Calculated properties

Within r²SCAN+rVV10, ZrO₂ (001) [P4₂/nmc] grown on CuGaS₂ (110) [I4̄2d], lattice match 2 is found to have a work of separation of 1.10 J/m², a shortest distance across of 1.88 Å and an interface dipole of -0.420 eV. CuBr (110) [F4̄3m] grown on Ge (110) [Fd3̄m], lattice match 2 was studied in r²SCAN+rVV10, where its work of separation equals 0.94 J/m², its shortest distance across equals 2.27 Å and its interface dipole equals 0.44 eV. V₃Sn (100) [Pm3̄n] grown on NdS (100) [Fm3̄m], lattice match 2 was studied in r²SCAN+rVV10, where its work of separation equals 1.78 J/m², its shortest distance across equals 2.32 Å and its contact potential equals 1.37 eV. Rh (001) on LiYF₄ (101) was studied in r²SCAN+rVV10 (remark: this method failed a lab check: a work of adhesion's change between two substrates), where its work of separation equals 0.60 J/m², its work of adhesion (at most twice the metal's surface energy) equals 0.60 J/m² and its contact angle equals 144 degrees. P21/m HfS3(001) on C2/c BiVO4(010) was studied in r²SCAN+rVV10, where its work of separation equals 0.30 J/m², its shortest distance across equals 2.91 Å and its interface dipole equals -0.21 eV. Ir (111) on PdSi (111) was studied in r²SCAN+rVV10 (remark: this method failed its lab check), where its work of separation equals 3.47 J/m², its work of adhesion (at most twice the metal's surface energy) equals 3.47 J/m² and its contact angle equals 79 degrees. two-layer NiI₂ was studied in r²SCAN+rVV10, where its work of separation equals 0.227 J/m², its shear stiffness equals 9.9 GPa/nm and its gap between the layers' outermost nuclei equals 3.587 Å. NiGe (101) [Pnma] grown on Na₂O (111) [Fm3̄m] was studied in r²SCAN+rVV10 (remark: this method failed a lab check: work of separation), where its work of separation equals 0.87 J/m². Within r²SCAN+rVV10, ZnF₂ (110) [P4₂/mnm] grown on ZnO (101̄0) [P6₃mc] is found to have a work of separation of 1.18 J/m², a shortest distance across of 1.94 Å and an interface dipole of 1.31 eV. Within r²SCAN+rVV10, MgWO₄ (110) [P2/c] grown on InP (110) [F4̄3m] is found to have a work of separation of 0.457 J/m², a shortest distance across of 2.15 Å and an interface dipole of -0.267 eV.